Computed values

Crystal & Symmetry & expt. & Theory & Bulk elastic modulus [GPa] \\
\hline
orthorhombic YCrFeCoC & Pmmm, orthorhombic & - & PET-OMat-S (machine-learned potential) & 140 \\
orthorhombic La$_2$ScHfPt$_2$ & Ibam, orthorhombic & - & r²SCAN & 86 \\
monoclinic Ca$_2$AgGe$_2$ & C2/m, monoclinic & - & r²SCAN & 57 \\
monoclinic LuMoO$_4$ & C2/c, monoclinic & - & r²SCAN+U & 175 \\
V5S8 & C2/m & - & r²SCAN & 71 \\
YCu4Ga & Cmmm & - & r²SCAN & 121 \\
tetragonal Nb$_3$Mn$_2$Fe & P4/mmm, tetragonal & - & GGA-PBEsol & 233 \\
La3BiS6 & Pmn21 & - & r²SCAN & 70 \\
rock-salt europium(II) selenide & Fm$\bar{3}$m, cubic & bulk modulus 52 GPa (cubic) & vdW-DF-cx & 50 \\
CaTaRh2 & P4/mmm & - & r²SCAN & 122 \\
ZnGa3Al3 & R3 & - & r²SCAN & 75 \\
melilite-type Gd$_2$Be$_2$GeO$_7$ & - & - & r²SCAN & 163 \\
Sc3Ru2RhGa3 & P-62m & - & r²SCAN & 135 \\
orthorhombic Mo$_2$NiRu & Pmmn, orthorhombic & - & r²SCAN & 277 \\
Pd3Al & Pm-3m & - & PET-OMAD-S (machine-learned potential) & 176 \\
hexagonal MoCrP$_2$ & P6$_3$/mmc, hexagonal & - & r²SCAN & 137 \\
tetragonal Na$_5$NdW$_4$O$_{16}$ & I4$_1$/a, tetragonal & - & r²SCAN & 54 \\
orthorhombic VNiB & Cmcm, orthorhombic & - & r²SCAN & 262 \\
tetragonal Nb$_4$GaB & P4/mcc, tetragonal & - & r²SCAN & 197 \\
hexagonal Te$_2$Se & P6$_3$/mmc, hexagonal & - & r²SCAN+rVV10 & 59 \\
orthorhombic Ca$_2$RhIrGa & Imm2, orthorhombic & - & r²SCAN & 93 \\
orthorhombic Ca$_5$Zn$_2$Sn$_5$ & Immm, orthorhombic & - & r²SCAN & 46 \\
cubic K$_3$BiSe$_3$ & P2$_1$3, cubic & - & r²SCAN+rVV10 & 17 \\
MgIn6WO12 & P-1 & - & r²SCAN+U & 163 \\
orthorhombic CaLaPt$_2$In$_4$ & Amm2, orthorhombic & - & r²SCAN & 81 \\
orthorhombic Sr$_4$PdAu$_3$ & Pmm2, orthorhombic & - & r²SCAN & 43 \\
monoclinic La$_2$PtGe$_2$ & C2/m, monoclinic & - & r²SCAN & 78 \\
ZrTiPt10P2 & I4/mmm & - & PET-MAD-S 1.6 (machine-learned potential) & 195 \\
monoclinic Sr$_3$Pd$_2$As$_4$ & C2/m, monoclinic & - & r²SCAN & 66 \\
monoclinic Y$_4$Sc$_3$S$_8$ & C2/m, monoclinic & - & r²SCAN & 86 \\
Sr4Cu3Si & Pmm2 & - & r²SCAN & 32 \\
rhombohedral Ba$_2$Pr$_2$Bi$_3$ & R$\bar{3}$m, rhombohedral & - & r²SCAN+rVV10 & 21 \\